First-principles data

| crystal | symmetry | method | remark | result |
|---|---|---|---|---|
| Ni4AlGe3 | Im-3m | optB86b-vdW | - | density of states within about 0.2 eV of the Fermi level 0.451 states/eV per atom |
| amorphous Al26Zr6Ti3.8Hf1.9O62.3 | - | r2SCAN+rVV10 | a learned potential made the glass; this method failed its lab check; its conductivities tend to be low | Allen-Feldman thermal conductivity (100 K) 0.472 W/(m K); Allen-Feldman thermal conductivity (150 K) 0.739 W/(m K); Allen-Feldman thermal conductivity (200 K) 0.947 W/(m K); Allen-Feldman thermal conductivity (250 K) 1.10 W/(m K); Allen-Feldman thermal conductivity (400 K) 1.36 W/(m K); Allen-Feldman thermal conductivity (500 K) 1.45 W/(m K) |